monoclinic Sr3Cu4Zn2 (C2/m) by r²SCAN => maximum ρλ over the transport axes 33.3 ×10⁻¹⁶ Ω m²
rhombohedral Rb3PaPu3S8 (R-3m) by r2SCAN+rVV10 => volume magnetization μ_0M 0.41 T
Ba3Ir2O9 (R-3c) by r²SCAN => spin-spiral energy gain over the lowest collinear state 0.0 meV per magnetic atom, angular deviation δθ from collinearity for the nearest twisted spin pair in the magnetic spiral 0.00 degrees, magnitude of the spin-spiral wave vector q 0 ° per nm
ThNiAs2 (P4/nmm) by r²SCAN => volume per atom 19.5 Å3/atom
orthorhombic AlSiP3 (Pnma), (001) slab, 12.1 Å thick layer by PBEsol => surface electron affinity (EA) 4.69 eV
hexagonal Zr6CuTe2 (P-62m) by r²SCAN => median phonon energy weighted by contribution to the resistivity at 77 K 16 meV
monoclinic NaBaCuO2 (P2/c) by r²SCAN => effective mass of holes at an angle of 14° to [10−1] 1.6 m_0, effective mass of holes at an angle of 7° to [101] 16 m_0, effective hole mass parallel to b 17 m_0
NdTaO4 (P21/c) by r²SCAN => distance between the nearest tantalum and oxygen atoms 1.91 angstrom, distance between the nearest neodymium and oxygen atoms 2.32 angstrom